Task: estimate the PBEsol+D3 result for In4BiSb3S12 (Pm) (remark: doubtful: it includes the strain energy of another functional's geometry).
Answer: energy of mixing from InSbS3 and InBiS3 in the Pnma structure 0.694 meV/atom